Calculated properties

Within DFT (PBEsol), ordered Ru₂Si₁.₅Ge₁.₅ [C222] is found to have a conventional cell volume (40 atoms) of 574.4 Å³.
IrNi₂RuCu₂ [C2/m] was studied in DFT (PBEsol), where its conventional cell volume equals 286.2 Å³ and its number of formula units Z equals 4.
brannerite-type magnesium metavanadate was studied in r2SCAN meta-GGA, where its conventional cell volume equals 201.8 Å³ and its number of formula units Z equals 2.
VIr3Al2 [P4/mmm] was studied in AM05, where its conventional cell volume (Z = 1) equals 80.27 Å³ and its volume per atom equals 13.38 Å³.
Mn₃Co₄Pb [P4/mmm] was studied in DFT (PBEsol), where its conventional cell volume (8 atoms) equals 99.06 Å³.
Within BLYP, ScRh₆C₂S₂ [Pm] is found to have a conventional cell volume (Z = 1) of 163.5 Å³.
Within DFT-LDA, InGaSSe [R3m] is found to have a conventional cell volume (hexagonal axes, 12 atoms) of 288.5 Å³.
Within MACE-MPA-0 (machine-learned potential), CdHg₃Mg₂O₆ [P1] is found to have a conventional cell volume (Z = 1) of 190.8 Å³.
Within DFT (PBEsol), CaZrP₂O₈ [C2/m] is found to have a conventional cell volume (24 atoms) of 315.9 Å³.
Al₄P₂AsSb [R3m] was studied in r2SCAN meta-GGA, where its conventional cell volume (hexagonal axes) equals 555.8 Å³, its number of formula units Z equals 3 and its volume per atom equals 23.16 Å³.
Within DFT (PBEsol), La₇Ni₃ [P6₃mc] is found to have a conventional cell volume (20 atoms) of 535.6 Å³ and a volume per atom of 26.78 Å³.
Within PET-OMat-S (machine-learned potential), Co₂MnFe [P4/mmm] is found to have a conventional cell volume (Z = 1) of 46.86 Å³.
Within HSE06 hybrid DFT, RuCu2Al [F-43m] is found to have a conventional cell volume (16 atoms) of 202.3 Å³.
Within DFT (PBEsol), InGaAl₃As₅ [Imm2] is found to have a conventional cell volume (20 atoms) of 477.2 Å³.
Hf2SnGeO8 [Immm] was studied in DFT (PBEsol), where its conventional cell volume equals 278.3 Å³ and its number of formula units Z equals 2.
Within DFT (PBEsol), CuAl [P6/mmm] is found to have a conventional cell volume of 88.75 Å³ and a number of atoms in the cell of 6.